DFT results

| Compound | Space group | Method | Volume of the conventional unit cell (28 atoms) [Å³] | Volume per atom [Å³] |
|---|---|---|---|---|
| FeCsSiO4 | No. 216 | PBE | 533.7 | 19.06 |